r²SCAN gives OsPt2 [Immm] a unit cell volume of 88.68 Å³ and a number of formula units Z of 2.